Compound & Space group & Method & Remark & Result \\
\hline
Nb$_6$CN$_2$ & No. 149 & PET-OMAD-S (machine-learned potential) & - & unit cell volume (9 atoms) 120.3 Å³; volume per atom 13.37 Å³ \\
Li$_4$BaCdTe$_4$ & No. 119 & PBEsol & - & conventional cell volume 545.4 Å³; number of formula units Z 2 \\
Ta3Hf2C5 & I4/mmm & r²SCAN & - & unit-cell volume 232.3 Å³; number of formula units Z 2 \\
La$_3$MnGa$_3$Ge$_2$ & No. 189 & MACE-MPA-0 (machine-learned potential) & not the ground state & cell volume V (9 atoms) 205.1 Å³ \\
Nb$_3$VB$_4$ & No. 6 & PBE & - & volume of the unit cell (8 atoms) 87.45 Å³ \\
t-tellurium & - & PET-OMAD-S (machine-learned potential) & - & volume of the unit cell (3 atoms) 95.43 Å³ \\
Ca$_7$H$_{12}$Br$_2$ & No. 174 & r²SCAN & - & unit cell volume (Z = 1) 286.2 Å³; volume per atom 13.63 Å³ \\
Y3InO & C2/c & r²SCAN & - & cell volume V (Z = 4) 480.8 Å³ \\
MgScHf & I4mm & LDA+SOC & - & cell volume 127.9 Å³; number of atoms in the cell 6; volume per atom 21.32 Å³ \\
Lu$_2$ZnPtO$_6$ & No. 12 & HSE06 & - & volume of the unit cell 235.5 Å³; number of formula units Z 2; volume per atom 11.78 Å³ \\
Sc2GaAlO6 & P-6m2 & SevenNet-l3i5 (machine-learned potential) & - & volume of the unit cell 109.7 Å³; number of atoms in the cell 10; volume per atom 10.97 Å³ \\
Co$_5$Te$_6$ & No. 148 & PBEsol & - & volume of the unit cell (hexagonal axes) 596.2 Å³; number of atoms in the cell 33 \\
InGaSe$_2$ & No. 160 & MACE-MPA-0+D3(BJ) (machine-learned potential) & - & cell volume (hexagonal axes) 325.1 Å³; number of formula units Z 3; volume per atom 27.09 Å³ \\
RhZn$_2$Ga & No. 11 & r²SCAN & - & conventional cell volume (8 atoms) 112.3 Å³ \\
Ca2MgS3 & P-3m1 & PBEsol & - & volume of the conventional unit cell (6 atoms) 123.9 Å³ \\
Ga$_2$Al$_2$Se$_3$S & No. 156 & LDA & - & conventional cell volume 367.4 Å³; number of formula units Z 2; volume per atom 22.96 Å³ \\